Calculated properties

BaTe3 [P-42_1m] by r2SCAN => volume of the conventional unit cell 289.2 Å³, number of atoms in the cell 8